DFT results

| Formula | Symmetry | Case | Method | Result |
|---|---|---|---|---|
| O24 P6 Sn4 Sr1 | R-3 | - | r²SCAN | field gradient Vzz (Sr) -11.6 ×10²¹ V/m²; field gradient's asymmetry (Sr) 0.00; quadrupole coupling size (Sr) 85.3 MHz; highest NQR line (Sr) 14.2 MHz; field gradient Vzz (P) -1.18 ×10²¹ V/m²; field gradient's asymmetry (P) 0.57 |
| Ag1 Ge1 O5 Sb1 | C2/c | at 600 K | r²SCAN | cubic forces at classical thermal displacements percent of harmonic 22; four phonon percent of heat carrying phonons scattering 28; tunnelling percent of conductivity 37 |